First-principles data

* TaWN2 (Pmm2): PET-MAD-S 1.6 (machine-learned potential) unit-cell volume (4 atoms) 41.73 Å³
* ScIn6GaN8 (P3m1): DFT (PBEsol) unit-cell volume (16 atoms) 236.7 Å³
* cubic silver oxide: DFT (LDA) unit-cell volume (Z = 2) 102.0 Å³
* calcium hexafluoroplumbate (R-3, #148): DFT (PBEsol) (remark: doubtful: two programs disagree under PBEsol) unit-cell volume (hexagonal axes) 443.6 Å³, number of atoms in the cell 24
* SnPb2CdS4 (C2/m, #12): PET-OMat-S (machine-learned potential) unit-cell volume (16 atoms) 400.0 Å³
* ordered GaP0.25As0.75 (R3m, #160): PET-OMAD-S (machine-learned potential) unit-cell volume (hexagonal axes) 528.8 Å³, number of atoms in the cell 24
* MgBaSe2 (R-3m, #166): DFT (r2SCAN) unit-cell volume (hexagonal axes, Z = 3) 334.7 Å³, volume per atom 27.89 Å³
* SnAgSc (P-62m, #189): SevenNet-0 (machine-learned potential) unit-cell volume 196.1 Å³, number of atoms in the cell 9
* sulfur (C2/m, #12): DFT (r2SCAN) unit-cell volume (6 atoms) 118.0 Å³, volume per atom 19.67 Å³
* titanium dichloride (R3m, #160): r²SCAN+rVV10 unit-cell volume (hexagonal axes, Z = 3) 171.7 Å³, volume per atom 19.08 Å³
* Cs2RbTlCl4 (I4/mmm): PBEsol+D3(BJ) unit-cell volume (16 atoms) 570.8 Å³, volume per atom 35.68 Å³
* Hf3Si3N8 (R3, #146): DFT (PBEsol) unit-cell volume (hexagonal axes) 484.9 Å³, number of atoms in the cell 42, volume per atom 11.55 Å³